Computed values

* MoCoNi (space group P3m1): DFT-PBEsol (remark: another spin order may be lower) magnetic moment 0.83 μB/formula unit
* Y3Sn2Si (space group Cmcm): DFT-r2SCAN total magnetic moment 0.00 μB/formula unit
* tristrontium silicate (space group I4/mcm, tetragonal): r²SCAN0 magnetic moment 0.00 μB per formula unit
* Sn₂MnCl₆ (space group P4₂/mnm, tetragonal): r²SCAN+U+rVV10 total spin moment per formula unit 0.00 μB
* GaY₃O₆ (space group R3̄, rhombohedral): r²SCAN+U total spin moment 0.00 μB per formula unit
* Bi₂Pd₃S₂ (space group I2₁3, cubic): r²SCAN+rVV10 total spin moment per formula unit 0.00 μB
* Ti₇C (space group R3m, rhombohedral): DFT-PBEsol total magnetic moment per formula unit 0.00 μB
* Mn₁₀Ba₃O₁₇ (space group R3̄m, rhombohedral): PBE+U (remark: another spin order may be lower) total magnetic moment 42.0 μB per formula unit